[r2SCAN+rVV10] K2Cu2SeS (No. 38): ΔE_hull = 27 meV/atom, energy of cohesion = 3.46 eV atom⁻¹, crystal density = 3.16 g/cm³
[r2SCAN+rVV10] C20H30Br2Th (No. 42): ΔE_hull = 60 meV/atom, energy of cohesion = 4.64 eV atom⁻¹, crystal density = 2.10 g/cm³, formation enthalpy with spin-orbit coupling = -0.234 eV atom⁻¹
[r2SCAN+rVV10] TaHTeSe (No. 160): ΔE_hull = 8 meV/atom, energy of cohesion = 4.63 eV atom⁻¹, crystal density = 8.60 g/cm³, formation enthalpy with spin-orbit coupling = -0.651 eV atom⁻¹
[r2SCAN] rubidium barium bismuth oxide (RbBa2BiO5) (No. 71): ΔE_hull = 0.0 meV/atom, energy of cohesion = 4.43 eV atom⁻¹, crystal density = 6.28 g/cm³, formation enthalpy with spin-orbit coupling = -2.009 eV atom⁻¹
[r2SCAN+rVV10] cesium sodium thallium bromide (CsNaTlBr3) (No. 11): ΔE_hull = 60 meV/atom, energy of cohesion = 3.00 eV atom⁻¹, crystal density = 4.72 g/cm³, formation enthalpy with spin-orbit coupling = -1.515 eV atom⁻¹
[r2SCAN+rVV10] Cs3Rb3Te2Se4 (No. 189): ΔE_hull = 32 meV/atom, energy of cohesion = 2.81 eV atom⁻¹, crystal density = 3.87 g/cm³, formation enthalpy with spin-orbit coupling = -1.091 eV atom⁻¹
[r2SCAN] Cs2CrO4 (Pnma): ΔE_hull = 0.0 meV/atom, energy of cohesion = 4.48 eV atom⁻¹, crystal density = 4.25 g/cm³ [lab value: density 4.237 g/cm³]
[r2SCAN] CsMg2P3O10 (No. 60): ΔE_hull = 0.0 meV/atom, energy of cohesion = 5.35 eV atom⁻¹, crystal density = 3.04 g/cm³
[r2SCAN+rVV10] Ba3Se2S (No. 15): ΔE_hull = 6 meV/atom, energy of cohesion = 4.93 eV atom⁻¹, crystal density = 4.77 g/cm³
[r2SCAN+U] Ba4LaPu3O12 (C2/m): ΔE_hull = 30 meV/atom, crystal density = 7.74 g/cm³
[r2SCAN] KNaTeF6 (P312): ΔE_hull = 97 meV/atom, energy of cohesion = 3.61 eV atom⁻¹, crystal density = 3.09 g/cm³, formation enthalpy with spin-orbit coupling = -2.552 eV atom⁻¹
[r2SCAN] barium cobalt sulfide (Ba6Co25S27) (No. 2): ΔE_hull = 63 meV/atom, energy of cohesion = 4.43 eV atom⁻¹, crystal density = 4.98 g/cm³